Calculated properties

CaTiNi2 [P4/mmm]; r²SCAN; ρ0λ within the basal plane: 10.24 10⁻¹⁶ Ω m²; bulk resistivity × MFP, c direction: 17.12 10⁻¹⁶ Ω m²
IrNi [R-3m]; r²SCAN; ρ0λ within the basal plane: 4.536 10⁻¹⁶ Ω m²; bulk resistivity × MFP, c direction: 3.917 10⁻¹⁶ Ω m²